{"compound": "La2Ni2Cu3", "space_group": "#12", "method": "DFT (r2SCAN)", "mean atoms-in-molecules (AIM) charge on La [e]": 1.25, "mean atoms-in-molecules (AIM) charge on Ni [e]": -0.60, "mean atoms-in-molecules (AIM) charge on Cu [e]": -0.44}
{"compound": "La2PuS5", "space_group": "#62", "method": "DFT (r2SCAN)", "Pu spin moment magnitude (with SOC) [Bohr magnetons]": 3.81, "net spin magnetic moment including spin–orbit interaction [μB per formula unit]": 3.86}
{"compound": "MgPd4Ag4", "space_group": "#139", "system": "-3% biaxial strain in the (110) plane", "method": "MACE-MPA-0 (machine-learned potential)", "E_strain [meV per atom]": 11.60, "mean in-plane stress σ∥ (positive = tensile) [GPa]": -4.053}
{"compound": "CuRhO3", "space_group": "Cmmm", "method": "DFT (r2SCAN)", "ρ_calc [g/cm3]": 6.87}
{"compound": "Zr2AlN MAX phase", "method": "DFT (r2SCAN)", "elastic shear modulus [GPa]": 105, "Young's modulus of elasticity [GPa]": 255}
{"compound": "Cu4Au5", "space_group": "#139", "method": "DFT (r2SCAN)", "E_f [eV per atom]": -0.03}
{"compound": "SrMo2O6", "space_group": "#123", "method": "DFT (r2SCAN)", "cell volume per atom [Å³/atom]": 13.0}
{"compound": "tetradymite (Bi2Te2S)", "method": "r²SCAN+rVV10", "B/G": 1.65, "longitudinal elastic wave velocity (vl) [km s⁻¹]": 2.74, "transverse sound velocity [km s⁻¹]": 1.58, "average sound speed v_avg [km s⁻¹]": 1.76, "Debye temp. [K]": 165, "lower limit of lattice thermal conductivity [W m⁻¹ K⁻¹]": 0.33}